Q: What does HISS give for Pt6AuAs in Fm-3m, #225?
A: The volume of the unit cell is 493.2 Å³ and the number of atoms in the cell is 32.

Task: estimate the r²SCAN result for ZrTiAs in I4/mmm, #139.
Answer: cell volume 212.4 Å³ and number of atoms in the cell 12